1. La2FeSi2 in No. 12: DFT (r2SCAN) shear modulus 38.1 GPa, Young's modulus of elasticity 95.1 GPa, transverse contraction ratio 0.25, volumetric mass density 5.64 g/cm³, bulk modulus of elasticity 62.3 GPa, universal elastic anisotropy (A_U) 0.44
2. K3Ag3Bi2 in No. 166: DFT (r2SCAN) (remark: without LO-TO splitting) highest optical phonon frequency at Γ 174 cm^-1
3. C9H15F6N3O3PRe in P21: r2SCAN+rVV10 ΔH_f -0.8 eV per atom
4. Tl3PbU3Se8 in No. 166: hybrid DFT (HSE06) theoretical bandgap energy 0.7 eV
5. Ba2Sr in No. 71: DFT (r2SCAN) ρ × λ (worst axis) 55.0 ×10⁻¹⁶ Ω m², spin polarization P of the electric current 38 %
6. BaIn2Sn3 in P6/mmm: DFT (r2SCAN) principal EFG component V_zz at the Ba site 2.27 ×10²¹ V/m², asymmetry parameter of the electric field gradient at Ba 0.00, absolute value of eQV_zz/h at the barium nucleus 13.0 MHz, frequency of the uppermost Ba NQR line 6.48 MHz, principal EFG component V_zz at the In site -1.54 ×10²¹ V/m², asymmetry parameter of the electric field gradient at In 0.00
7. amorphous Ti29.3Hf4O66.7: r2SCAN+rVV10 (remark: a learned potential made the glass) Cahill-Pohl minimum thermal conductivity at 300 K 1.2 W/(m·K), high-T Cahill-Watson-Pohl minimum thermal conductivity 1.4 W/(m·K), longitudinal sound speed c_L 6.18 km/s, shear-wave velocity V_S 3.27 km/s
8. Ba2PbO3 in No. 14: hybrid DFT (HSE06) theoretical E_g^dir 3.52 eV
9. CeMgPt in P-62m: DFT (r2SCAN) 5d-projected local density of states at the Fermi level per eV per cerium atom 1.25, 4f-projected local density of states at the Fermi level per eV per cerium atom 1.33, 5d-projected local density of states at the Fermi level per eV per platinum atom 0.14
10. IrNi5 in No. 189, +0.75% (0001) biaxial strain: DFT (PBEsol) electronic DOS in a window of about ±0.2 eV centered on the Fermi energy 1.603 states/eV per atom, spin polarisation near the Fermi level -56.04 %, maximum local spin moment 0.706 μ_B, E_strained − E_unstrained 1.657 meV per atom, average of the two in-plane principal stresses (tension taken as positive) 3.202 GPa
11. Rb2PdVS4 in No. 70: r2SCAN+rVV10 4d-projected local density of states at the Fermi level per eV per palladium atom 0.99, 3d-projected local density of states at the Fermi level per eV per vanadium atom 0.27, 3p-projected local density of states at the Fermi level per eV per sulfur atom 0.46
12. NaPbP3O9 in No. 2: r2SCAN shifted to the HSE06 gap with spin–orbit coupling lowest photon energy with direct absorption coefficient α_dir ≥ 1 μm⁻¹ 5.66 eV, theoretical E_onset − E_g 0.05 eV, lowest photon energy with direct absorption coefficient α_dir ≥ 10 μm⁻¹ 5.84 eV, direct absorption coefficient at 589 nm 0.00 per μm, limiting efficiency of a 0.5-micrometre-thick solar cell based on the direct absorption spectrum 0.0 %
13. InTeS in P21/c: r2SCAN+rVV10 C11 73.9 GPa, C12 24.4 GPa, C13 32.5 GPa, C22 43.2 GPa, C23 29.9 GPa, C33 58.1 GPa
14. Y3AuAl3 in No. 12: DFT (r2SCAN) C44 59.4 GPa, C55 40.7 GPa, C66 43.4 GPa, C15 -1.2 GPa, C25 3.5 GPa, C35 2.9 GPa
15. Sb8O8BrCl3F4 in No. 1: Meep, on r2SCAN+rVV10 with the gap of HSE06 polarization extinction ratio (PER) of the wire grid at 193 nm 47.0 dB, pass-axis transmittance of the wire grid at 193 nm 27 %
16. Zr2Mn2C3 in No. 12: DFT (r2SCAN) (remark: metallic, and in good metals electrons carry most of the heat) bulk-to-shear modulus ratio 1.22, P-wave velocity V_P 7.11 km/s, shear wave velocity 4.46 km/s, Debye-averaged speed of sound 4.91 km/s, Debye temperature θ_D 633 K, minimum lattice contribution to the thermal conductivity 1.7 W/(m·K)
17. Sc3Pt2In in P4/mmm: hybrid DFT (HSE06) C33 112.0 GPa, C44 61.24 GPa, Hill-averaged Poisson ratio 0.307, longitudinal sound velocity v_l (polycrystalline) 4.248 km/s, S-wave velocity of the polycrystalline material 2.242 km/s, Θ_D (elastic) 277.6 K
18. LiPuGa4 in No. 187: r2SCAN+rVV10 V/N 19 Å³ per atom
19. K2RaPb4 in No. 15: DFT (r2SCAN) principal EFG component V_zz at the K site 1.62 ×10²¹ V/m², asymmetry parameter of the electric field gradient at K 0.63, absolute value of eQV_zz/h at the potassium nucleus 2.36 MHz, frequency of the uppermost K NQR line 1.26 MHz, principal EFG component V_zz at the Ra site -7.98 ×10²¹ V/m²
20. Sc3PTe in No. 11: DFT (r2SCAN) ΔH_f -1.2 eV per atom
21. LaPtCuIn5 in No. 44: DFT (r2SCAN) number of 3d electrons per copper atom in filled states 9.7, occupied Cu 3d band center relative to the Fermi level -3.53 eV, number of 5s electrons per indium atom in filled states 1.1, occupied In 5s band center relative to the Fermi level -6.01 eV, number of 5p electrons per indium atom in filled states 2.1, occupied In 5p band center relative to the Fermi level -3.63 eV
22. orthorhombic BeSiN2: r2SCAN with spin–orbit coupling spin-orbit-induced spin splitting in the valence band 1 meV, valence-band spin-splitting coefficient α 0.05 eV Å, conduction band spin-splitting energy 1 meV
23. Ru2Sb3As in Pm: DFT (r2SCAN) C46 0.2 GPa
24. KSrHgBi in F-43m: r2SCAN+rVV10 number of 3p electrons per potassium atom in filled states 6.0, VBM-referenced center of mass of the occupied K 3p partial DOS -14.38 eV, number of 5d electrons per mercury atom in filled states 10, VBM-referenced center of mass of the occupied Hg 5d partial DOS -7.08 eV, number of 6s electrons per bismuth atom in filled states 1.8, VBM-referenced center of mass of the occupied Bi 6s partial DOS -9.70 eV
25. Cu2CdGeTe2S2 in No. 5: HSE06 with spin–orbit coupling intrinsic electrical conductivity divided by the relaxation time at 600 K 0.00023 ×10¹⁸ per Ω m s, intrinsic electrical conductivity divided by the relaxation time at 900 K 0.011 ×10¹⁸ per Ω m s
26. In3AlN3As in No. 6, substitutional Sn on the In site (site 2 of 3), with 8.33% tin and +2.4% equibiaxial strain parallel to (100) in the ordered crystal's frame: DFT (PBEsol) lattice constant a 5.800 Å, b 3.747 Å, lattice constant c 6.414 Å, average of the 3 shortest interatomic distances from the doping site 2.146 Å, atomic volume change ΔΩ/Ω_0 0.456 %
27. Ca2RhN2 in I4/mmm: DFT (r2SCAN) number of 4d electrons per rhodium atom in filled states 7.8, occupied Rh 4d band center relative to the Fermi level -2.91 eV, number of 2p electrons per nitrogen atom in filled states 4.4, occupied N 2p band center relative to the Fermi level -2.99 eV
28. Mg4Cu5Zn in No. 123: SevenNet-0 (machine-learned potential) V/N 15 Å³ per atom
29. Y2Ni2Sn in No. 71: MACE-MPA-0 (machine-learned potential) minimum optical phonon frequency ω_min at the Γ point (imaginary modes negative) 91.06 cm^-1
30. Ba2Pd3In in No. 166: DFT (r2SCAN) number of 5p electrons per barium atom in filled states 5.9, occupied Ba 5p band center relative to the Fermi level -14.05 eV, number of 4d electrons per palladium atom in filled states 9.5, occupied Pd 4d band center relative to the Fermi level -2.95 eV, number of 5s electrons per indium atom in filled states 1.3, occupied In 5s band center relative to the Fermi level -6.01 eV
31. SrAl3Si in No. 107: HISS (remark: without LO-TO splitting) highest optical phonon frequency at Γ 388 cm^-1
32. FePd3As2 in No. 12: DFT (r2SCAN) average volume of iron atoms by Bader partitioning 10.4 Å^3, average volume of palladium atoms by Bader partitioning 16.6 Å^3, average volume of arsenic atoms by Bader partitioning 15.9 Å^3